First-principles data

Q: What does r²SCAN+rVV10 with HSE06 band edges give for the Se self-interstitial (Se_i) in In2TeSe4 (I4/m, tetragonal)?
A: The zero-phonon line energy E_ZPL for capture of an electron by the defect with charge +1 is 1.47 eV, the lattice relaxation energy for electron capture by the +1 charge state is 0.39 eV, the emission peak energy for radiative electron capture in charge state +1 is 1.08 eV and the free-to-bound emission linewidth at room temperature (electron capture in charge state +1) is 0.34 eV.

Q: What does r2SCAN give for Mg2RuIr5B2 (P4/mbm, tetragonal)?
A: The DOS(EF) (with SOC) is 0.35 per eV per atom and the E_coh with spin-orbit coupling is 5.74 eV per atom.

Q: What does SevenNet-l3i5 (machine-learned potential) give for IrCoNi2Si2 (P4mm, tetragonal)?
A: The lowest optical phonon frequency at Γ (imaginary shown as negative) is 109.6 cm⁻¹.

Task: estimate the r²SCAN with HSE06 band edges result for F on the O site (F_O) in Ba2TiSnO6 (Fm-3m, cubic) (remark: further charges may be stable).
Answer: ZPL position for hole capture by a center of charge 0 3.61 eV, Franck–Condon relaxation energy on hole trapping by the 0 charge state 0.87 eV, average phonon energy for hole capture in charge state 0 80 meV, lower limit of the Huang-Rhys parameter for hole capture at q = 0 10.8, classical activation energy for non-radiative capture of a hole by the defect with charge 0 2.16 eV and luminescence peak if a centre of charge 0 captures a hole radiatively 2.74 eV